With r2SCAN+rVV10, we obtain for EuZrSb2 (R-3m) a unit cell volume (hexagonal axes) of 343.0 Å³ and a number of atoms in the cell of 12.
Calculations on SrCa2Ni9 (R-3m) with DFT (r2SCAN) yield a unit cell volume (hexagonal axes, 36 atoms) of 524.2 Å³.